Computed values

We ran r2SCAN with HSE06 band edges on a selenium vacancy (V<sub>Se</sub>) in AgCuCdSiSe<sub>4</sub> (I-4) (optimal growth conditions for forming the defect) and found that its formation energy (E<sub>F</sub> = E<sub>g</sub>/2) is 1.76 eV. We ran r2SCAN+rVV10 with HSE06 band edges on a bromine dopant on a selenium site (Br<sub>Se</sub>) in rock salt strontium selenide (Fm-3m) (optimal growth conditions for forming the defect) (remark: further charges may be stable) and found that its formation energy (E<sub>F</sub> = E<sub>g</sub>/2) is -1.34 eV. When Cl on O's site in InAlO3 (P63/mmc) (site 4f at 1/3 2/3 0.09, in the growth that favours it most) is calculated with r2SCAN with HSE06 band edges, the formation energy (E<sub>F</sub> = E<sub>g</sub>/2) is 2.10 eV. We ran r2SCAN with HSE06 band edges on a rhodium self-interstitial (Rh<sub>i</sub>) in LaRhO<sub>3</sub> (lanthanum rhodate) (Pnma) (optimal growth conditions for forming the defect) and found that its formation energy (E<sub>F</sub> = E<sub>g</sub>/2) is 5.40 eV. When a fluorine dopant on a tellurium site (F<sub>Te</sub>) in Mg<sub>2</sub>Cd<sub>2</sub>TeSe<sub>3</sub> (C2) (optimal growth conditions for forming the defect) is calculated with r2SCAN+rVV10 with HSE06 band edges (remark: further charges may be stable), the formation energy (E<sub>F</sub> = E<sub>g</sub>/2) is 1.07 eV. We ran r2SCAN+rVV10 with HSE06 band edges on a tellurium vacancy (V<sub>Te</sub>) in stannite-type Cu<sub>2</sub>CdSiTe<sub>4</sub> (optimal growth conditions for forming the defect) and found that its formation energy (E<sub>F</sub> = E<sub>g</sub>/2) is 2.41 eV. We ran r2SCAN+rVV10 with HSE06 band edges on a zirconium dopant on a scandium site (Zr<sub>Sc</sub>) in BaCuScTe<sub>2</sub>Se (Cmcm) (optimal growth conditions for forming the defect) (remark: further charges may be stable) and found that its formation energy (E<sub>F</sub> = E<sub>g</sub>/2) is 0.30 eV. When F on O's site in K3ErSi3O8(OH)2 (Pnma) (site 4c at 0.3 0.25 0.84, in the growth that favours it most) is calculated with r2SCAN with HSE06 band edges, the formation energy (E<sub>F</sub> = E<sub>g</sub>/2) is 1.08 eV. We ran r2SCAN+rVV10 with HSE06 band edges on a phosphorus dopant on a sulfur site (P<sub>S</sub>) in NbS<sub>3</sub> (niobium trisulfide) (P2<sub>1</sub>/c) (Wyck. 4e, frac. coords 0.13 0.07 0.92, defect's lowest-energy growth limit) and found that its formation energy (E<sub>F</sub> = E<sub>g</sub>/2) is 1.18 eV. We ran r2SCAN+rVV10 with HSE06 band edges on Al on Zn's site in Sr2ZnBiP (P21/m) (in the growth that favours it most) and found that its formation energy (E<sub>F</sub> = E<sub>g</sub>/2) is 0.99 eV. We ran r2SCAN with HSE06 band edges on substitutional promethium on the zinc site in BCl₂KO₃Zn₂ (R32) (under the most favorable growth conditions for the defect) (remark: further charges may be stable) and found that its formation energy (E<sub>F</sub> = E<sub>g</sub>/2) is 1.34 eV. When a fluorine dopant on a tellurium site (F<sub>Te</sub>) in hexagonal gallium(II) telluride (optimal growth conditions for forming the defect) is calculated with r2SCAN+rVV10 with HSE06 band edges, the formation energy (E<sub>F</sub> = E<sub>g</sub>/2) is 1.58 eV. When a lithium dopant on a calcium site (Li<sub>Ca</sub>) in Ca<sub>2</sub>PdO<sub>4</sub> (calcium palladium oxide) (Pbam) (at the chemical potentials of the host's decomposition phases) is calculated with r2SCAN with HSE06 band edges (remark: further charges may be stable), the formation energy (E<sub>F</sub> = E<sub>g</sub>/2) is 0.91 eV. When a cobalt dopant on a palladium site (Co<sub>Pd</sub>) in BaPdS<sub>2</sub> (barium palladium sulfide) (Cmcm) (optimal growth conditions for forming the defect) is calculated with r2SCAN+rVV10 with HSE06 band edges (remark: further charges may be stable), the formation energy (E<sub>F</sub> = E<sub>g</sub>/2) is 0.20 eV. We ran r2SCAN+rVV10 with HSE06 band edges on bismuth on the antimony site (Bi<sub>Sb</sub>) in Sr<sub>2</sub>MgBiSb (strontium magnesium bismuth antimonide) (Cmc2<sub>1</sub>) (optimal growth conditions for forming the defect) and found that its formation energy (E<sub>F</sub> = E<sub>g</sub>/2) is 0.08 eV. When O on F's site in BiB2O4F (P32) (in the growth that favours it most) is calculated with r2SCAN with HSE06 band edges, the formation energy (E<sub>F</sub> = E<sub>g</sub>/2) is 0.22 eV. We ran r2SCAN+rVV10 with HSE06 band edges on an oxygen vacancy (Vac<sub>O</sub>) in alphaII-vanadium oxyphosphate (2c position, (x, y, z) = (0.25, 0.25, 0.75), growth chemical potentials minimizing the defect's E<sub>form</sub>) (remark: further charges may be stable) and found that its formation energy (E<sub>F</sub> = E<sub>g</sub>/2) is -0.19 eV. When a selenium dopant on a tellurium site (Se<sub>Te</sub>) in Nb<sub>3</sub>Sb<sub>2</sub>Te<sub>5</sub> (I-43m) (8c position, (x, y, z) = (0.34, 0.34, 0.34), growth chemical potentials minimizing the defect's E<sub>form</sub>) is calculated with r2SCAN with HSE06 band edges, the formation energy (E<sub>F</sub> = E<sub>g</sub>/2) is 0.48 eV. We ran r2SCAN with HSE06 band edges on a strontium self-interstitial (Sr<sub>i</sub>) in SrSeO<sub>3</sub> (strontium selenite) (P2<sub>1</sub>/m) (optimal growth conditions for forming the defect) (remark: further charges may be stable) and found that its formation energy (E<sub>F</sub> = E<sub>g</sub>/2) is 3.80 eV. We ran r2SCAN+rVV10 with HSE06 band edges on a fluorine dopant on a bromine site (F<sub>Br</sub>) in IrTe<sub>6</sub>Br<sub>3</sub> (R-3c) (at the chemical potentials of the host's decomposition phases) and found that its formation energy (E<sub>F</sub> = E<sub>g</sub>/2) is 0.54 eV. We ran r2SCAN with HSE06 band edges on cadmium on the tin site (Cd<sub>Sn</sub>) in CdSnF<sub>6</sub> (cadmium tin fluoride) (R-3) (optimal growth conditions for forming the defect) (remark: further charges may be stable) and found that its formation energy (E<sub>F</sub> = E<sub>g</sub>/2) is 2.34 eV. We ran r2SCAN with HSE06 band edges on aluminum on the calcium site (Al<sub>Ca</sub>) in Ca<sub>3</sub>AlN<sub>3</sub> (calcium aluminum nitride) (P2<sub>1</sub>/c) (Wyck. 4e, frac. coords 0.35 0.72 0.8, defect's lowest-energy growth limit) (remark: further charges may be stable) and found that its formation energy (E<sub>F</sub> = E<sub>g</sub>/2) is 1.37 eV. We ran r2SCAN+rVV10 with HSE06 band edges on an iron dopant on a cadmium site (Fe<sub>Cd</sub>) in HgCd<sub>3</sub>Te<sub>4</sub> (mercury cadmium telluride) (I-42m) (2b site (0, 0, 0.5), under growth conditions most favorable to the defect) and found that its formation energy (E<sub>F</sub> = E<sub>g</sub>/2) is 0.45 eV. When a rubidium vacancy (V<sub>Rb</sub>) in Rb<sub>2</sub>Mg<sub>5</sub>As<sub>4</sub> (rubidium magnesium arsenide) (Cmcm) (optimal growth conditions for forming the defect) is calculated with r2SCAN+rVV10 with HSE06 band edges (remark: further charges may be stable), the formation energy (E<sub>F</sub> = E<sub>g</sub>/2) is 0.62 eV.